trigonal Mo2H3 (P-3m1, trigonal) by PBEsol with the coupling to phonons → electronic specific heat coefficient γ 4.79 mJ/(mol K²)
rhombohedral CaLa3H2 (R-3m, rhombohedral) by PBEsol with the coupling to phonons → electronic specific heat coefficient γ 25.81 mJ/(mol K²)
cubic CaCuH3 (Pm-3m, cubic) by PBEsol with the coupling to phonons → electronic specific heat coefficient γ 0.57 mJ/(mol K²)
Hf3NbPb2C2 (P3m1) by PBEsol with the coupling to phonons → electronic specific heat coefficient γ 12.62 mJ/(mol K²)
Heusler LiPd2Si by PBEsol with the coupling to phonons → electronic specific heat coefficient γ 5.76 mJ/(mol K²)
tetragonal Pt5SnP (P4/mmm, tetragonal) by PBEsol with the coupling to phonons → electronic specific heat coefficient γ 8.54 mJ/(mol K²)
hexagonal PaPt3 (P63/mmc, hexagonal) by PBEsol with the coupling to phonons → electronic specific heat coefficient γ 5.76 mJ/(mol K²)
hexagonal TaNb2GaB4 (P-6m2, hexagonal) by PBEsol with the coupling to phonons → electronic specific heat coefficient γ 9.30 mJ/(mol K²)
tetragonal Lu2NiPd (P4/mmm, tetragonal) by PBEsol with the coupling to phonons → electronic specific heat coefficient γ 7.08 mJ/(mol K²)
cubic LiPdBe2 (Fm-3m, cubic) by PBEsol with the coupling to phonons → electronic specific heat coefficient γ 4.79 mJ/(mol K²)
hexagonal Zr6MoBi2 (P-62m, hexagonal) by PBEsol with the coupling to phonons → electronic specific heat coefficient γ 19.38 mJ/(mol K²)
pyrite-type RhS2 by PBEsol with the coupling to phonons → electronic specific heat coefficient γ 12.94 mJ/(mol K²)
trigonal Rh2IrH (P-3m1, trigonal) by PBEsol with the coupling to phonons → electronic specific heat coefficient γ 12.90 mJ/(mol K²)
AuZnGe (F-43m) by PBEsol with the coupling to phonons → electronic specific heat coefficient γ 3.12 mJ/(mol K²)
rhombohedral Mg3Pt2Be3 (R-3m, rhombohedral) by PBEsol with the coupling to phonons → electronic specific heat coefficient γ 12.96 mJ/(mol K²)
PbThTe (I4/mmm) by PBEsol with the coupling to phonons → electronic specific heat coefficient γ 2.59 mJ/(mol K²)
Li2CdTl (Fm-3m) by PBEsol with the coupling to phonons → electronic specific heat coefficient γ 4.46 mJ/(mol K²)
cubic Li2IrAl (F-43m, cubic) by PBEsol with the coupling to phonons → electronic specific heat coefficient γ 3.31 mJ/(mol K²)
orthorhombic Pb3Bi (Cmcm, orthorhombic) by PBEsol with the coupling to phonons → electronic specific heat coefficient γ 11.21 mJ/(mol K²)
tetragonal Ru2Pd2Be3 (I4/mmm, tetragonal) by PBEsol with the coupling to phonons → electronic specific heat coefficient γ 12.28 mJ/(mol K²)
NaZr2Se3 (P-6m2) by PBEsol with the coupling to phonons → electronic specific heat coefficient γ 16.62 mJ/(mol K²)
tetragonal PdAgPb4 (I422, tetragonal) by PBEsol with the coupling to phonons → electronic specific heat coefficient γ 9.59 mJ/(mol K²)
hexagonal YbPtSn (P-62m, hexagonal) by PBEsol with the coupling to phonons → electronic specific heat coefficient γ 8.59 mJ/(mol K²)
LuMo2Ga4 (I4/mmm) by PBEsol with the coupling to phonons → electronic specific heat coefficient γ 11.70 mJ/(mol K²)